10H-zinc sulfide, -2.4% uniaxial strain parallel to [0001]
functional: Stillinger-Weber (force field)
energy relative to the unstrained cell: 2.489 meV/atom
uniaxial stress, positive in tension: -1.878 GPa

cubic diamond (carbon), under biaxial strain of -0.8% in the (001) plane
functional: PET-OMat-S (machine-learned potential)
energy relative to the unstrained cell: 2.688 meV/atom
mean in-plane stress, positive in tension: -9.316 GPa

LaAuGe (P6$_3$mc, hexagonal), ε$_{biax}$ = +1.5% in the (0001) plane, all other strains zero
functional: PBE
energy relative to the unstrained cell: 7.395 meV/atom
mean in-plane stress, positive in tension: 3.034 GPa

GeBiSbS$_4$ (R3m, rhombohedral), under biaxial strain of -1% in the (0001) plane
functional: LDA
energy relative to the unstrained cell: 1.575 meV/atom
mean in-plane stress, positive in tension: -1.142 GPa

1T-hafnium disulfide (P$\bar{3}$m1, trigonal), under biaxial strain of -2% in the (0001) plane
functional: LDA
energy relative to the unstrained cell: 9.875 meV/atom
mean in-plane stress, positive in tension: -3.991 GPa

cubic potassium tantalate, ε$_{biax}$ = +2% in the (001) plane, all other strains zero
functional: PET-OMAD-S+D3(BJ) (machine-learned potential)
energy relative to the unstrained cell: 15.30 meV/atom
mean in-plane stress, positive in tension: 9.344 GPa

cubic cadmium fluoride, under biaxial strain of +0.8% in the (001) plane
functional: PET-OMAD-S (machine-learned potential)
energy relative to the unstrained cell: 0.988 meV/atom
mean in-plane stress, positive in tension: 1.506 GPa

Hg2Zn3SeTe4 (Imm2), +3% biaxial strain in the (001) plane
functional: PBEsol
remark: doubtful
energy relative to the unstrained cell: 8.172 meV/atom

MgZnTe$_2$ (P$\bar{4}$m2, tetragonal), ε$_{biax}$ = -4.5% in the (001) plane, all other strains zero
functional: MACE-MPA-0+D3(BJ) (machine-learned potential)
energy relative to the unstrained cell: 42.12 meV/atom
mean in-plane stress, positive in tension: -5.283 GPa

Rb$_2$PtC$_2$ (P$\bar{3}$m1, trigonal), under biaxial strain of +3% in the (0001) plane
functional: PET-OMat-S (machine-learned potential)
energy relative to the unstrained cell: 7.832 meV/atom
mean in-plane stress, positive in tension: 1.440 GPa

rock-salt yttrium monoselenide (Fm$\bar{3}$m, cubic), ε$_{biax}$ = +2% in the (001) plane, all other strains zero
functional: PET-MAD-S 1.6 (machine-learned potential)
energy relative to the unstrained cell: 11.94 meV/atom
mean in-plane stress, positive in tension: 3.881 GPa

zinc-blende aluminum phosphide (F$\bar{4}$3m, cubic), ε$_{biax}$ = +2% in the (001) plane, all other strains zero
functional: PBEsol
energy relative to the unstrained cell: 9.467 meV/atom
mean in-plane stress, positive in tension: 3.585 GPa

ZnTe (zinc telluride) (P6$_4$22, hexagonal), under biaxial strain of +2.25% in the (0001) plane
functional: LDA
energy relative to the unstrained cell: 7.056 meV/atom
mean in-plane stress, positive in tension: 1.986 GPa

wurtzite zinc oxide, under biaxial strain of +1% in the (0001) plane
functional: Tersoff (force field)
energy relative to the unstrained cell: 1.620 meV/atom
mean in-plane stress, positive in tension: 2.204 GPa

2H-LiNbS2 (P63/mmc), -1.5% uniaxial strain along [0001], other dimensions held
functional: PET-MAD-S 1.6 (machine-learned potential)
energy relative to the unstrained cell: 1.561 meV/atom
uniaxial stress, positive in tension: -2.150 GPa

fluorite-type cobalt disilicide, -0.75% uniaxial strain parallel to [001]
functional: GFN1-xTB (tight binding)
energy relative to the unstrained cell: 0.238 meV/atom
uniaxial stress, positive in tension: -0.779 GPa